{"formula": "Ni6P7O24", "sg": "P2_1/m", "xc": "HSE06", "computed energy gap for one spin direction [eV]": 6.50}
{"formula": "Tm6SbO12", "sg": "R-3", "xc": "HSE06", "remark": "4f levels left out", "computed energy gap for one spin direction [eV]": 5.85}